Calculated properties

Formula, Symmetry, Case, Functional, Remark, Result, measured
GaZnZr2, "P4/mmm, tetragonal", constrained to the Zr2ZnAl lattice, DFT-r2SCAN, -, mean distance to the nearest neighbour 2.951 Å; mean distance from the Ga site to its 12 nearest neighbours 2.982 Å, -
Hf3Gd4O12, "P-1, triclinic", T/K = 600, DFT-r2SCAN, -, cubic forces at classical thermal displacements percent of harmonic 20; four phonon percent of heat carrying phonons scattering 7; tunnelling percent of conductivity 19, -
NOF3 (trifluoramine oxide), "P2_1/c, monoclinic", -, r²SCAN+rVV10, -, volume 12.3 Å³ per atom, -
Cd5O6H2, "P-3m1, trigonal", -, r²SCAN+rVV10 shifted to the HSE06 gap, -, calculated onset above band gap 1.05 eV; onset of direct absorption at 10 per μm 3.18 eV; direct absorption at 589 nm 0.19 per μm; efficiency of an ideal solar cell 0.5 μm thick by direct absorption 10.1 %, -
SmRbO2, "R-3m, rhombohedral", interstitial Sm (Sm_i), r²SCAN with HSE06 band edges, further charges may be stable, zero phonon line (hole capture at charge +2) 3.93 eV; relaxation energy (hole capture at charge +2) 1.00 eV; mean phonon energy (hole capture at charge +2) 43 meV; lower bound on the Huang Rhys factor (hole capture at charge +2) 23.0; classical barrier to nonradiative capture (hole capture at charge +2) 2.16 eV; emission peak if radiative (hole capture at charge +2) 2.93 eV, -
K2Te (potassium telluride), "Fm-3m, cubic", +3% [001] uniaxial strain, DFT-r2SCAN, -, lowest optical phonon at the zone centre (negative if imaginary) 103.1 cm⁻¹, -
NdFe2Al, Pmma, -, DFT-r2SCAN, -, bulk modulus 81 GPa, -
BiLuBa2O6, "R-3, rhombohedral", -, DFT-r2SCAN, -, electron Frohlich coupling 1.78; electron polaron binding 94 meV; electron polaron mass 0.52 m_e; hole Frohlich coupling 3.60; hole polaron binding 195 meV, -
BeZnTe2, "P-4m2, tetragonal", free carriers (electrons), HSE06 + spin-orbit coupling, -, Seebeck coefficient at 300 K (doping 1e+18 per cm³) -347 μV/K; Seebeck coefficient at 300 K (doping 1e+19 per cm³) -166 μV/K; Seebeck coefficient at 300 K (doping 1e+20 per cm³) -76 μV/K; Seebeck coefficient at 300 K (doping 1e+21 per cm³) -48 μV/K, -
MoWS4, "P-6m2, hexagonal", -, r²SCAN+rVV10, -, formation energy -0.95 eV per atom, -
CrPtPdNi, P2/m, -1.6% biaxial strain in the (010) plane, DFT-PBEsol, -, longest distance from Pt to its first shell of neighbours 2.732 Å; strain normal to the (010) plane 1.576 %, -
Au3Tb3Sb4, "I-43d, cubic", T/K = 600, DFT-r2SCAN, -, lattice thermal conductivity 0.71 W/(m K); isotopically pure lattice thermal conductivity 0.72 W/(m K); lattice thermal conductivity in 100 nm grains 0.55 W/(m K); lattice thermal diffusivity 0.42 mm²/s; isochoric heat capacity 1.70 MJ/(m³ K); heat capacity weighted anharmonic linewidth percent of frequency 3.5, -
LaSiAs3, "Pna2_1, orthorhombic", -, DFT-r2SCAN, -, energy above hull 5 meV/atom; cohesive energy 4.24 eV/atom; density 5.34 g/cm³, -
(100) GaNi4Pt4 surface, "I4/mmm, tetragonal", 7.8 Å thick film, DFT-HSE06, doubtful, work function 4.42 eV, -
Fe2Mn3, "R-3m, rhombohedral", -, DFT-r2SCAN, -, mean Bader basin volume (Mn) 13.3 Å³; mean Bader basin volume (Fe) 13.8 Å³, -
ZnMn2O4 (zinc manganite), "Cm, monoclinic", -, r²SCAN+U, -, bulk modulus 171 GPa, ZnMn2O4 (I41/amd): bulk modulus 197 GPa
ScZnSe2, "R-3m, rhombohedral", constrained to the MgScSe2 lattice, DFT-r2SCAN, -, "density of states within about 0.2 eV of the Fermi level 0.570 states/eV per atom; mean Fermi velocity 2.987 10⁵ m/s; Drude plasma energy (mean over directions) 2.786 eV; Drude plasma energy (in the basal plane) 2.549 eV; Drude plasma energy (along c) 3.208 eV; resistivity times mean free path, ρλ (mean over directions) 22.23 10⁻¹⁶ Ω m²", -
AlZn2, "I4/mmm, tetragonal", -, DFT-r2SCAN, -, volume 15.0 Å³ per atom, -
Sn3MnSr, "Pm-3m, cubic", constrained to the SrMnGa3 lattice, DFT (LDA), -, density of states within about 0.4 eV of the Fermi level 0.673 states/eV per atom; spin polarisation near the Fermi level 0.89 %; largest spin moment on one atom 1.227 μB, -
Pt12Si5, I4/m, -, DFT-r2SCAN, -, interband ε2 (3 eV) 13; interband ε2 (5 eV) 8.4, -
Na3PuV2Se6, C2/m, -, DFT-r2SCAN, -, formation energy -1.36 eV per atom, -
Fe2Rb3Cl9, "P-3m1, trigonal", -, DFT-HSE06, -, calculated least direct gap 3.01 eV, -
ScCaF5, "C2/c, monoclinic", -, DFT-r2SCAN, -, hole Frohlich coupling 14.0; mean longitudinal polar phonon 54 meV, -
TiSeTe, "P-3m1, trigonal", -, r²SCAN+rVV10, -, lowest optical phonon at the zone centre (negative if imaginary) 23.48 cm⁻¹, -